r²SCAN run on orthorhombic Zr2Ni2Zn intermetallic (Immm, orthorhombic) finished: bulk elastic modulus = 147 GPa
r2SCAN+rVV10 run on orthorhombic cesium potassium indium antimonide Cs2KInSb2 (Ibam, orthorhombic) finished: bulk elastic modulus = 15 GPa
r²SCAN run on tetragonal NbW2Mo5 intermetallic (I4/mmm, tetragonal) finished: bulk elastic modulus = 272 GPa
r²SCAN run on tetragonal ordered CuGa0.5Al0.5Se2 (I-4, tetragonal) finished: bulk elastic modulus = 71 GPa
r²SCAN run on hexagonal Y3Mg3CuSn2 intermetallic (P-62m, hexagonal) finished: bulk elastic modulus = 65 GPa
r²SCAN run on monoclinic CAS2 (CaAl2Si2O8) (P2_1, monoclinic) finished: bulk elastic modulus = 77 GPa [measured: CaAl2Si2O8 (anorthite, P-1): bulk modulus = 84.2 GPa (single crystal, 298 K, adiabatic)]
r2SCAN+rVV10 run on Ca(OH)I (C2/m) finished: bulk elastic modulus = 31 GPa
r²SCAN run on Mn3Ga2Al2 (C2/m) finished: bulk elastic modulus = 99 GPa
r²SCAN run on monoclinic Ca2ScSbO6 (P2_1/c, monoclinic) finished: bulk elastic modulus = 163 GPa
r²SCAN run on cubic LaYCuGa intermetallic (F-43m, cubic) finished: bulk elastic modulus = 63 GPa
r2SCAN+U run on monoclinic ScVSbO6 (C2/c, monoclinic) finished: bulk elastic modulus = 177 GPa
r²SCAN run on trigonal yttrium aluminum silicide YAlSi2 (P-3m1, trigonal) finished: bulk elastic modulus = 84 GPa
r2SCAN+rVV10 run on orthorhombic K3Al2(PO4)3 (Pna2_1, orthorhombic) finished: bulk elastic modulus = 37 GPa
r2SCAN+rVV10 run on C12H10BiBr3N2 (P-1) finished: bulk elastic modulus = 18 GPa
PBEsol run on MnCu5 (Cmmm) finished: bulk elastic modulus = 156 GPa
r²SCAN run on tetragonal calcium silver antimonide Ca5Ag2Sb (I4/mcm, tetragonal) finished: bulk elastic modulus = 34 GPa
r²SCAN run on Zr2ZnN (P63/mmc) finished: bulk elastic modulus = 137 GPa
r2SCAN+rVV10 run on orthorhombic NaMgPdAgSb2 (Pmm2, orthorhombic) finished: bulk elastic modulus = 66 GPa
r²SCAN run on K2Ti(OH)6 (R-3) finished: bulk elastic modulus = 41 GPa
MACE-MPA-0+D3(BJ) (machine-learned potential) run on trigonal ordered ZnSe0.5Te0.5 (P3m1, trigonal) finished: bulk elastic modulus = 54 GPa
EAM (force field) run on Ni2Ag3 (R-3m) finished: bulk elastic modulus = 120 GPa
r²SCAN run on tetragonal CaV2Ga4 intermetallic (I4/mmm, tetragonal) finished: bulk elastic modulus = 91 GPa
r²SCAN run on AgZn2WO6 (C2/m) finished: bulk elastic modulus = 127 GPa
r²SCAN run on Zr2B (R-3m) finished: bulk elastic modulus = 125 GPa
r²SCAN run on ZrCo6Si6 (P6/mmm) finished: bulk elastic modulus = 219 GPa
r²SCAN run on trigonal barium zinc arsenide BaZn2As2 (P-3m1, trigonal) finished: bulk elastic modulus = 58 GPa
MACE-MPA-0 (machine-learned potential) run on orthorhombic LaSc3As2P2 (Cmmm, orthorhombic), 1 + 1 superlattice finished: bulk elastic modulus = 83 GPa
r²SCAN run on BaAg6P2 (P4/mmm) finished: bulk elastic modulus = 60 GPa
r²SCAN run on rhombohedral silver hexafluorotantalate (AgTaF6) (R-3, rhombohedral) finished: bulk elastic modulus = 11 GPa
r²SCAN run on tetragonal La2MgGeN (P4/mmm, tetragonal) finished: bulk elastic modulus = 79 GPa
r²SCAN run on tetragonal Ca4AgAu3 intermetallic (I4/mmm, tetragonal) finished: bulk elastic modulus = 52 GPa
r²SCAN run on tetragonal Ca3LaMg4 intermetallic (P4/mmm, tetragonal) finished: bulk elastic modulus = 28 GPa